DFT results

- a-Ge–Sb–Te–S (49 at.% Ge, 9 at.% Sb, 21 at.% Te and 21 at.% S): r2SCAN+rVV10 (remark: a learned potential made the glass) density 4.906 g/cc, modulus of elasticity 35.994 GPa, average CN 3.093, bond length averaged over all bonds 2.547 angstrom, energy of formation -0.012 eV atom⁻¹
- ullmannite-type IrSbSe (No. 198): r2SCAN meta-GGA density 10.80 g/cc, formation energy ΔE_cp relative to the most competing phases -120 meV per atom, cohesive energy E_c 4.61 eV atom⁻¹; vs expt.: density 11.04 g/cm³ (pyrite type, 298 K, ordered, X-ray density)
- RbTaS2 (P63/mmc): r2SCAN meta-GGA density 6.55 g/cc, formation energy ΔE_cp relative to the most competing phases 108 meV per atom, cohesive energy E_c 4.92 eV atom⁻¹
- a-Ge–Sb–Se–S (12 at.% Ge, 14 at.% Sb, 59.2 at.% Se and 14.8 at.% S): a learned potential density 4.215 g/cc, number density (ρ_N) 32.855 atoms/nm³
- CdZnTe2 (No. 122): r2SCAN+rVV10 density 5.77 g/cc, formation energy ΔE_cp relative to the most competing phases 4 meV per atom, cohesive energy E_c 2.53 eV atom⁻¹
- LuScAs2 (No. 166): r2SCAN meta-GGA density 7.08 g/cc, formation energy ΔE_cp relative to the most competing phases 6 meV per atom, cohesive energy E_c 5.16 eV atom⁻¹, density of states at the Fermi energy 0.10 per eV per atom
- Tl2Ga2STe3 (No. 156): rVV10 density 6.108 g/cc, average nearest-neighbor distance 2.716 angstrom, length of lattice vector a 4.234 angstrom, c-axis length 16.86 angstrom, ⟨d⟩ from the Tl site to its 4 NNs 2.844 angstrom
- Ti9In3O2 (No. 5): r2SCAN meta-GGA (remark: elastically unstable) density 6.10 g/cc